Computed values

Crystal	Theory	Remark	Work of separation [J/m²]
zinc-blende AlSb(110) with a hexagonal V₂AlC(0001) overlayer	r²SCAN+rVV10	this method failed a lab check: work of separation	2.72
orthorhombic GeS(100) with a tetragonal PdHg(110) overlayer	r²SCAN+rVV10	this method failed a lab check: work of separation	1.17